Task: estimate the GGA-PBEsol result for Si2MoWO10 [P-1].
Answer: cell volume 179.0 Å³ and number of formula units Z 1

Q: What does GGA-PBEsol give for ZrTi4Co [P4/mmm]?
A: The cell volume is 96.65 Å³ and the number of formula units Z is 1.

Q: What does SevenNet-0 (machine-learned potential) give for LaBiIn2O6 [Pmn21]?
A: The cell volume (20 atoms) is 287.3 Å³.

Task: estimate the GFN1-xTB (tight binding) result for PtS2 [P-3m1].
Answer: cell volume (3 atoms) 48.37 Å³ and volume per atom 16.12 Å³